Within r²SCAN+rVV10 shifted to the HSE06 gap, NbCs3OS3 (R3m, No. 160) is found to have a n(0) of 1.98, an electronic contribution to the dielectric constant of 3.91, a refractive index n (λ = 589 nm) of 2.06, a long-wavelength refractive-index anisotropy of 0.103, a birefringence at 589 nm of 0.146 and a constringence of 15.
Within r²SCAN+rVV10 shifted to the HSE06 gap, Cu2BaGeSe4 (I222, No. 23) is found to have a n(0) of 2.64, an electronic contribution to the dielectric constant of 6.96, a refractive index n (λ = 589 nm) of 2.93, a long-wavelength refractive-index anisotropy of 0.144, a birefringence at 589 nm of 0.223 and a photon energy hν at the 1 per micron onset of direct absorption of 1.95 eV.
MoSe6ICl6 (P-1, No. 2) was studied in r²SCAN+U+rVV10 shifted to the HSE06 gap, where its n(0) equals 2.88, its electronic contribution to the dielectric constant equals 8.29, its refractive index n (λ = 589 nm) equals 3.05, its long-wavelength refractive-index anisotropy equals 0.279, its birefringence at 589 nm equals 1.254 and its photon energy hν at the 1 per micron onset of direct absorption equals 0.91 eV.
Within r²SCAN+U shifted to the HSE06 gap, CaTiWP3O12 (Cc, No. 9) is found to have a n(0) of 1.78, an electronic contribution to the dielectric constant of 3.17, a refractive index n (λ = 589 nm) of 1.90, a long-wavelength refractive-index anisotropy of 0.070, a birefringence at 589 nm of 0.113 and a photon energy hν at the 1 per micron onset of direct absorption of 2.07 eV.
Within r²SCAN+rVV10 shifted to the HSE06 gap, Cs2BaPbSb2 (Pmc21) is found to have a n(0) of 3.16, an electronic contribution to the dielectric constant of 9.96, a refractive index n (λ = 589 nm) of 3.85, a long-wavelength refractive-index anisotropy of 0.352, a birefringence at 589 nm of 0.296 and a photon energy hν at the 1 per micron onset of direct absorption of 0.88 eV.
Within r²SCAN+rVV10 shifted to the HSE06 gap, KNH2 (P21/m) is found to have a n(0) of 1.60, an electronic contribution to the dielectric constant of 2.56, a refractive index n (λ = 589 nm) of 1.63, a long-wavelength refractive-index anisotropy of 0.079, a birefringence at 589 nm of 0.106 and a constringence of 29.
Ba6PtS5 (C2/m) was studied in r²SCAN+rVV10 shifted to the HSE06 gap, where its n(0) equals 2.29, its electronic contribution to the dielectric constant equals 5.24, its refractive index n (λ = 589 nm) equals 2.46, its long-wavelength refractive-index anisotropy equals 0.001, its birefringence at 589 nm equals 0.002 and its constringence equals 9.1.
VUCr2O8 (Cmmm, No. 65) was studied in r²SCAN+U shifted to the HSE06 gap, where its n(0) equals 2.49, its electronic contribution to the dielectric constant equals 6.20, its refractive index n (λ = 589 nm) equals 2.71, its long-wavelength refractive-index anisotropy equals 0.308, its birefringence at 589 nm equals 0.435 and its photon energy hν at the 1 per micron onset of direct absorption equals 2.54 eV.
Na3HF2 (Immm, No. 71) was studied in r²SCAN shifted to the HSE06 gap, where its n(0) equals 1.42, its electronic contribution to the dielectric constant equals 2.02, its refractive index n (λ = 589 nm) equals 1.44, its long-wavelength refractive-index anisotropy equals 0.013, its birefringence at 589 nm equals 0.015 and its constringence equals 42.
Within r²SCAN shifted to the HSE06 gap, alpha-aluminum orthoarsenate is found to have a n(0) of 1.59, an electronic contribution to the dielectric constant of 2.53, a refractive index n (λ = 589 nm) of 1.61, a long-wavelength refractive-index anisotropy of 0.008, a birefringence at 589 nm of 0.008 and a constringence of 65. Measurements on it find a refractive index of 1.596 (trigonal, at 589.6 nm).
Ag2BaSiTe2Se2 (Fmm2, No. 42) was studied in r²SCAN+rVV10 shifted to the HSE06 gap, where its n(0) equals 2.71, its electronic contribution to the dielectric constant equals 7.32, its refractive index n (λ = 589 nm) equals 3.05, its long-wavelength refractive-index anisotropy equals 0.262, its birefringence at 589 nm equals 0.396 and its photon energy hν at the 1 per micron onset of direct absorption equals 2.21 eV.
2H-vanadium(IV) selenide was studied in r²SCAN+rVV10 shifted to the HSE06 gap, where its n(0) equals 3.92, its electronic contribution to the dielectric constant equals 15.4, its refractive index n (λ = 589 nm) equals 3.94, its long-wavelength refractive-index anisotropy equals 0.717, its birefringence at 589 nm equals 0.840 and its photon energy hν at the 1 per micron onset of direct absorption equals 0.89 eV.
titanium diphosphate (TiP2O7) (C2/c, No. 15) was studied in r²SCAN shifted to the HSE06 gap, where its n(0) equals 1.86, its electronic contribution to the dielectric constant equals 3.46, its refractive index n (λ = 589 nm) equals 1.91, its long-wavelength refractive-index anisotropy equals 0.065, its birefringence at 589 nm equals 0.076 and its constringence equals 25.
HgK2CsF6 (P21/c, No. 14) was studied in r²SCAN shifted to the HSE06 gap, where its n(0) equals 1.60, its electronic contribution to the dielectric constant equals 2.54, its refractive index n (λ = 589 nm) equals 1.69, its long-wavelength refractive-index anisotropy equals 0.100, its birefringence at 589 nm equals 0.146 and its photon energy hν at the 1 per micron onset of direct absorption equals 1.66 eV.
V2OF5 (P1, No. 1) was studied in r²SCAN+U shifted to the HSE06 gap, where its n(0) equals 1.83, its electronic contribution to the dielectric constant equals 3.35, its refractive index n (λ = 589 nm) equals 1.95, its long-wavelength refractive-index anisotropy equals 0.324, its birefringence at 589 nm equals 0.423 and its photon energy hν at the 1 per micron onset of direct absorption equals 2.70 eV.
NaCaVO4 (Cmcm) was studied in r²SCAN shifted to the HSE06 gap, where its n(0) equals 1.84, its electronic contribution to the dielectric constant equals 3.40, its refractive index n (λ = 589 nm) equals 1.88, its long-wavelength refractive-index anisotropy equals 0.042, its birefringence at 589 nm equals 0.044 and its constringence equals 30.
Within r²SCAN+rVV10 shifted to the HSE06 gap, SnIn3Tl3Br8 (R-3m, No. 166) is found to have a n(0) of 2.24, an electronic contribution to the dielectric constant of 5.02, a refractive index n (λ = 589 nm) of 2.44, a long-wavelength refractive-index anisotropy of 0.001, a birefringence at 589 nm of 0.004 and a photon energy hν at the 1 per micron onset of direct absorption of 2.40 eV.
Within r²SCAN shifted to the HSE06 gap + spin-orbit coupling, KSrHgBi (F-43m) is found to have a n(0) of 4.80, an electronic contribution to the dielectric constant of 23.0, a refractive index n (λ = 589 nm) of 2.09, a photon energy hν at the 1 per micron onset of direct absorption of 0.56 eV, a computed blueshift of the absorption onset from the bandgap of 0.00 eV and a photon energy hν at the 10 per micron onset of direct absorption of 0.89 eV.
TiTe3O8 (Ia-3) was studied in r²SCAN shifted to the HSE06 gap, where its n(0) equals 2.20, its electronic contribution to the dielectric constant equals 4.83, its refractive index n (λ = 589 nm) equals 2.28, its constringence equals 20, its photon energy hν at the 1 per micron onset of direct absorption equals 4.15 eV and its computed blueshift of the absorption onset from the bandgap equals 0.02 eV. In experiments on it, the refractive index is 2.34 (winstanleyite, at 589 nm).
Within r²SCAN shifted to the HSE06 gap, HfInRbF6 (P-31c, No. 163) is found to have a n(0) of 1.66, an electronic contribution to the dielectric constant of 2.77, a refractive index n (λ = 589 nm) of 1.72, a long-wavelength refractive-index anisotropy of 0.146, a birefringence at 589 nm of 0.243 and a constringence of 12.
Within r²SCAN+U shifted to the HSE06 gap, Co2TeO3 (C2/c, No. 15) is found to have a n(0) of 2.76, an electronic contribution to the dielectric constant of 7.63, a refractive index n (λ = 589 nm) of 2.43, a long-wavelength refractive-index anisotropy of 0.686, a birefringence at 589 nm of 0.579 and a photon energy hν at the 1 per micron onset of direct absorption of 1.33 eV.
Within r²SCAN shifted to the HSE06 gap, Cu2B2Se3S (C2, No. 5) is found to have a n(0) of 2.81, an electronic contribution to the dielectric constant of 7.90, a refractive index n (λ = 589 nm) of 3.02, a long-wavelength refractive-index anisotropy of 0.068, a birefringence at 589 nm of 0.092 and a photon energy hν at the 1 per micron onset of direct absorption of 3.07 eV.
Cr2ScK3S6 (C2/m, No. 12) was studied in r²SCAN shifted to the HSE06 gap, where its n(0) equals 2.39, its electronic contribution to the dielectric constant equals 5.70, its refractive index n (λ = 589 nm) equals 2.58, its long-wavelength refractive-index anisotropy equals 0.211, its birefringence at 589 nm equals 0.308 and its constringence equals 7.8.
Within r²SCAN+rVV10 shifted to the HSE06 gap, HgAg2SiTe4 (I-42m, No. 121) is found to have a n(0) of 3.29, an electronic contribution to the dielectric constant of 10.8, a refractive index n (λ = 589 nm) of 3.49, a long-wavelength refractive-index anisotropy of 0.062, a birefringence at 589 nm of 0.544 and a photon energy hν at the 1 per micron onset of direct absorption of 0.72 eV.
sulfur(II) chloride (SCl2) (P212121, No. 19) was studied in r²SCAN+rVV10 shifted to the HSE06 gap, where its n(0) equals 2.02, its electronic contribution to the dielectric constant equals 4.07, its refractive index n (λ = 589 nm) equals 2.12, its long-wavelength refractive-index anisotropy equals 0.358, its birefringence at 589 nm equals 0.425 and its constringence equals 12.
Cs2N2Br (C2/m, No. 12) was studied in r²SCAN+rVV10 shifted to the HSE06 gap, where its n(0) equals 2.17, its electronic contribution to the dielectric constant equals 4.70, its long-wavelength refractive-index anisotropy equals 0.926, its birefringence at 589 nm equals 1.527, its photon energy hν at the 1 per micron onset of direct absorption equals 1.54 eV and its computed blueshift of the absorption onset from the bandgap equals 0.35 eV.
Within r²SCAN shifted to the HSE06 gap + spin-orbit coupling, Bi3RbO4Cl2 (Amm2, No. 38) is found to have a n(0) of 2.13, an electronic contribution to the dielectric constant of 4.54, a refractive index n (λ = 589 nm) of 2.22, a long-wavelength refractive-index anisotropy of 0.179, a birefringence at 589 nm of 0.210 and a constringence of 17.
Within r²SCAN shifted to the HSE06 gap, Cd2BiKF8 (Pmmm, No. 47) is found to have a n(0) of 1.63, an electronic contribution to the dielectric constant of 2.67, a refractive index n (λ = 589 nm) of 1.65, a long-wavelength refractive-index anisotropy of 0.017, a birefringence at 589 nm of 0.018 and a constringence of 47.
Within r²SCAN+rVV10 shifted to the HSE06 gap, C13H22O5 (P-1) is found to have a n(0) of 1.59, an electronic contribution to the dielectric constant of 2.52, a refractive index n (λ = 589 nm) of 1.60, a long-wavelength refractive-index anisotropy of 0.041, a birefringence at 589 nm of 0.043 and a constringence of 72.
Dy2Ba3O5Cl2 (I4/mmm, No. 139) was studied in r²SCAN shifted to the HSE06 gap, where its n(0) equals 1.87, its electronic contribution to the dielectric constant equals 3.50, its refractive index n (λ = 589 nm) equals 1.90, its long-wavelength refractive-index anisotropy equals 0.005, its birefringence at 589 nm equals 0.005 and its constringence equals 41.
Within r²SCAN+rVV10 shifted to the HSE06 gap, silicon ditelluride (SiTe2) (P21/c, No. 14) is found to have a n(0) of 2.86, an electronic contribution to the dielectric constant of 8.17, a refractive index n (λ = 589 nm) of 3.38, a long-wavelength refractive-index anisotropy of 0.209, a birefringence at 589 nm of 0.240 and a photon energy hν at the 1 per micron onset of direct absorption of 1.86 eV.
Within r²SCAN+rVV10 shifted to the HSE06 gap, Ca3Tl2F8 (C2/m, No. 12) is found to have a n(0) of 1.57, an electronic contribution to the dielectric constant of 2.47, a refractive index n (λ = 589 nm) of 1.59, a long-wavelength refractive-index anisotropy of 0.019, a birefringence at 589 nm of 0.021 and a constringence of 39.